{"compound": "Ca2MgCrN4", "space_group": "Pmn21", "system": "(110) surface, ending in Mg over CaN, from the bulk band edges", "method": "HSE", "E_vac − E_VBM [eV]": 3.05}
{"compound": "Sr2Al6O11", "space_group": "Pnnm", "system": "(010) surface, ending in 2 Al over O, from the bulk band edges", "method": "r²SCAN", "E_vac − E_VBM [eV]": 6.66}
{"compound": "zirconium trisulfide (ZrS3)", "space_group": "Cmcm", "system": "(170) surface, top layer S, then S, S, Zr, S and Zr, from the bulk band edges", "method": "r2SCAN+rVV10", "E_vac − E_VBM [eV]": 6.07}
{"compound": "monoclinic potassium tetrafluoroargentate(II)", "system": "(11-1) surface, top layer KF, then F, F, KF and 2 Ag, from the bulk band edges", "method": "HSE", "E_vac − E_VBM [eV]": 6.81}
{"compound": "SiAsS", "system": "2D sheet", "method": "SG4", "E_vac − E_VBM [eV]": 5.58}
{"compound": "MgCdSi2As4", "space_group": "I-4", "system": "(001) surface, ending in half a plane of As over CdSi, from the bulk band edges", "method": "HSE", "E_vac − E_VBM [eV]": 5.70}
{"compound": "SrNi2Fe(PO4)3", "space_group": "Imma", "system": "(110) surface, ending in half a plane of Fe over O, from the bulk band edges", "method": "r2SCAN+U", "E_vac − E_VBM [eV]": 6.83}
{"compound": "(001) KNaPrNbO5 surface", "space_group": "P4/nmm", "system": "top layer half a layer of K, then O, from the bulk band edges", "method": "HSE", "remark": "4f levels left out", "E_vac − E_VBM [eV]": 5.14}
{"compound": "(101) BaIn2Te4 surface", "space_group": "P4/nbm", "system": "film thickness 5.4 Å", "method": "GGA-PBEsol", "E_vac − E_VBM [eV]": 5.12}
{"compound": "(111) Sc2CrH6 surface", "space_group": "Fm-3m", "system": "film thickness 15.0 Å", "method": "DFT-LDA", "E_vac − E_VBM [eV]": 3.41}
{"compound": "(010) Y2MoO6 surface", "space_group": "C2/c", "system": "top layer 2 O, then 2 O, 2 O and Y, from the bulk band edges", "method": "HSE", "E_vac − E_VBM [eV]": 7.84}
{"compound": "molybdenum trifluoride (MoF3)", "space_group": "R-3c", "system": "(0001) surface, top layer half a layer of Mo, then 3 F, from the bulk band edges", "method": "HSE", "E_vac − E_VBM [eV]": 7.02}
{"compound": "(100) half-Heusler DyNiBi surface", "system": "top layer half a layer of Ni, then DyBi, from the bulk band edges", "method": "r²SCAN", "remark": "4f levels left out", "E_vac − E_VBM [eV]": 3.67}
{"compound": "KCrO2", "space_group": "P63/mmc", "system": "(11-20) surface, 7.6 Å film", "method": "GGA-PBEsol", "remark": "not the ground state", "E_vac − E_VBM [eV]": 1.55}
{"compound": "(111) SrCaZn2As3 surface", "space_group": "C2/m", "method": "r²SCAN", "E_vac − E_VBM [eV]": 3.51}
{"compound": "(101) Ca4BiSbO surface", "space_group": "I4mm", "system": "top layer half a layer of CaO, then Ca, from the bulk band edges", "method": "r2SCAN+rVV10", "E_vac − E_VBM [eV]": 2.90}
{"compound": "(102) Zn3BeSe4 surface", "space_group": "I-42m", "system": "top layer Se, then Zn3BeSe2, from the bulk band edges", "method": "r²SCAN", "E_vac − E_VBM [eV]": 6.01}
{"compound": "(001) Ba2VO4 surface", "space_group": "I4/mmm", "system": "top layer BaO, then VO2, from the bulk band edges", "method": "HSE", "E_vac − E_VBM [eV]": 2.87}
{"compound": "(100) CdSnWO6 surface", "space_group": "P42nm", "system": "film thickness 4.8 Å", "method": "r²SCAN", "E_vac − E_VBM [eV]": 7.63}
{"compound": "Pb3Sn2SeTe4", "space_group": "I4/mmm", "system": "(100) surface, 8.9 Å film", "method": "BEEF-vdW", "E_vac − E_VBM [eV]": 4.70}
{"compound": "(001) MgSiAsP surface", "space_group": "Cc", "system": "top layer half a layer of MgSi, then AsP, from the bulk band edges", "method": "HSE", "E_vac − E_VBM [eV]": 5.09}
{"compound": "(10-1) Sr2VO(AsO4)2 surface", "space_group": "Cc", "system": "top layer 2 O, then 2 O and Sr2VOAs2, from the bulk band edges", "method": "r2SCAN+U", "E_vac − E_VBM [eV]": 5.78}
{"compound": "(110) ordered Sr0.8Ca0.2O surface", "space_group": "I4/m", "system": "film thickness 11.3 Å", "method": "HISS", "E_vac − E_VBM [eV]": 4.66}
{"compound": "(112) NbBO4 surface", "space_group": "I41/amd", "system": "top layer O, then O and NbB, from the bulk band edges", "method": "r²SCAN", "E_vac − E_VBM [eV]": 8.03}